{"formula": "Y2Pt5B", "sg": "Cm", "xc": "r²SCAN", "unit-cell volume [Å³]": 289.8, "number of formula units Z": 2}
{"formula": "GaAlAsSb", "sg": "#156", "xc": "PET-OMat-S (machine-learned potential)", "cell volume V (4 atoms) [Å³]": 106.8, "volume per atom [Å³]": 26.70}
{"formula": "Ga3As2Sb", "sg": "#44", "xc": "PET-OMAD-S (machine-learned potential)", "conventional cell volume (12 atoms) [Å³]": 294.0, "volume per atom [Å³]": 24.50}
{"formula": "MgGa4Se7", "sg": "#44", "xc": "r²SCAN", "volume of the conventional unit cell [Å³]": 614.9, "number of formula units Z": 2}
{"formula": "MnFePdNi", "sg": "#47", "xc": "GGA-PBEsol", "cell volume V [Å³]": 49.67, "number of formula units Z": 1, "volume per atom [Å³]": 12.42}
{"formula": "TaNb2Mo3", "sg": "Cmmm", "xc": "PET-OMat-S (machine-learned potential)", "volume of the unit cell (12 atoms) [Å³]": 203.0}
{"formula": "YbIrSi", "sg": "#62", "xc": "r²SCAN", "unit cell volume (Z = 4) [Å³]": 209.3}
{"formula": "YSc2InC", "sg": "#123", "xc": "SevenNet-0 (machine-learned potential)", "volume of the unit cell [Å³]": 103.2, "number of atoms in the cell": 5, "volume per atom [Å³]": 20.63}
{"formula": "Pd3Ir3GeSi2", "sg": "#174", "xc": "SevenNet-0 (machine-learned potential)", "conventional cell volume (9 atoms) [Å³]": 132.4, "volume per atom [Å³]": 14.71}
{"formula": "MgPt2Hg", "sg": "P4/mmm", "xc": "r²SCAN", "unit cell volume (4 atoms) [Å³]": 65.76}
{"formula": "Cd3ZnTe3S", "sg": "#25", "xc": "HSE", "unit-cell volume (8 atoms) [Å³]": 247.3}
{"formula": "In3Se2", "sg": "#12", "xc": "r2SCAN+SOC", "volume of the unit cell (10 atoms) [Å³]": 270.0, "volume per atom [Å³]": 27.00}